Calculated properties

When KNaThF$_{6}$ (P3, trigonal) is calculated with r²SCAN, the unit cell volume (9 atoms) is 130.4 Å³.
We ran PBEsol on BaIn2 (P6/mmm) and found that its unit cell volume (Z = 1) is 103.5 Å³.
When trigonal S2Se2VW (P-3m1, No. 164) is calculated with r²SCAN+D3(BJ)-ATM, the volume of the conventional unit cell (Z = 2) is 230.6 Å³.
We ran PBEsol on CuAlMo$_{2}$S$_{8}$ (P2, monoclinic) and found that its unit-cell volume (Z = 1) is 201.3 Å³.
When HfTi$_{2}$N$_{2}$ (Immm, orthorhombic) is calculated with r²SCAN, the cell volume (10 atoms) is 123.0 Å³ and the volume per atom is 12.30 Å³.
We ran PBEsol on Ru$_{2}$PtAg (P3m1, trigonal) and found that its cell volume V is 174.1 Å³ and its number of atoms in the cell is 12.
When In$_{3}$Cr$_{2}$NiO$_{6}$ (C2/m, monoclinic) is calculated with r²SCAN (remark: not the ground state), the conventional cell volume (Z = 2) is 299.5 Å³ and the volume per atom is 12.48 Å³.
When GeSbTe$_{3}$ (R3m, rhombohedral) is calculated with LDA, the volume of the unit cell (hexagonal axes) is 422.8 Å³ and the number of atoms in the cell is 15.
We ran PET-OMat-S (machine-learned potential) on Ca$_{2}$Mg$_{3}$Ga (R$\bar{3}$m, rhombohedral) and found that its unit-cell volume (hexagonal axes) is 468.9 Å³, its number of atoms in the cell is 18 and its volume per atom is 26.05 Å³.
We ran r²SCAN on TiW$_{3}$ (Immm, orthorhombic) and found that its volume of the unit cell is 126.7 Å³, its number of atoms in the cell is 8 and its volume per atom is 15.84 Å³.
When Na$_{2}$CdSiSe$_{4}$ (I$\bar{4}$, tetragonal) is calculated with PET-MAD-S 1.6 (machine-learned potential), the unit cell volume is 444.1 Å³ and the number of formula units Z is 2.
We ran r²SCAN+SOC on PbZn$_{3}$TeSe$_{2}$S (Pm, monoclinic) and found that its unit cell volume (Z = 1) is 208.6 Å³ and its volume per atom is 26.07 Å³.
When TaAs2 (P-1) is calculated with PBEsol, the unit-cell volume is 106.0 Å³ and the number of formula units Z is 2.
When HfTa$_{2}$TiO$_{8}$ (Cmm2, orthorhombic) is calculated with optB88-vdW+U, the volume of the unit cell (24 atoms) is 290.3 Å³.
We ran r²SCAN+rVV10 on half-Heusler YNiBi and found that its unit cell volume is 264.7 Å³ and its number of formula units Z is 4.
When Ba$_{2}$LaTaO$_{6}$ (P2$_{1}$/c, monoclinic) is calculated with HSE06, the unit-cell volume (Z = 2) is 321.6 Å³.